{"compound": "KPb2TiBr8", "space_group": "P-1", "method": "DFT-HSE06", "largest absolute integrated magnetization in any Ti atomic sphere [μ_B]": 0.86}
{"compound": "Rb₃NaCa₂F₉", "space_group": "P-3m1", "method": "DFT-HSE06", "largest absolute integrated magnetization in any F atomic sphere [μ_B]": 0.17}